| crystal | space group | theory | remark | result |
|---|---|---|---|---|
| cubic SnCuIrZr | F-43m | r²SCAN | - | unit cell volume (Z = 4) 270.6 Å³ |
| rhombohedral GaAl2P3 | R3 | HSE | - | unit cell volume (hexagonal axes, 36 atoms) 737.9 Å³ |
| monoclinic AlY2N3 | C2/m | r²SCAN | - | unit cell volume (Z = 4) 307.6 Å³ |
| InAlP2 | Cm | r2SCAN+rVV10 | - | unit cell volume (24 atoms) 547.2 Å³ |
| FeN4 | P-1 | GGA-PBEsol | - | unit cell volume (5 atoms) 36.20 Å³; volume per atom 7.239 Å³ |
| rhombohedral Co2MnLa | R-3m | HSE | doubtful: it relaxed to a cell whose proportions differ from the given one's by over 8% | unit cell volume (hexagonal axes, 12 atoms) 255.5 Å³ |
| LuScAs2O8 | I-4 | Hartree-Fock | - | unit cell volume (24 atoms) 263.1 Å³; volume per atom 10.96 Å³ |
| Ge2Si | P3m1 | GFN1-xTB (tight binding) | - | unit cell volume 282.5 Å³; number of formula units Z 4 |
| orthorhombic SnNi5Sc6 | Cmmm | r²SCAN | - | unit cell volume 402.2 Å³; number of atoms in the cell 24; volume per atom 16.76 Å³ |
| tetragonal SnMg4Ge | P4/mmm | PET-OMAD-S (machine-learned potential) | - | unit cell volume 140.8 Å³; number of formula units Z 1; volume per atom 23.46 Å³ |
| orthorhombic AlW5Ti6 | Immm | GGA-PBEsol | - | unit cell volume (24 atoms) 373.8 Å³ |
| cubic CuMgGe | F-43m | GGA-PBEsol | - | unit cell volume 201.7 Å³; number of formula units Z 4 |